DFT results

r2SCAN+rVV10 gives Ge4 Se6 Si1 in Cc (remark: elastically unstable) an elastic stiffness C11 of 38.4 GPa, an elastic stiffness C12 of 15.7 GPa, an elastic stiffness C13 of 20.3 GPa, an elastic stiffness C22 of 47.1 GPa, an elastic stiffness C23 of 11.8 GPa and an elastic stiffness C33 of 55.6 GPa.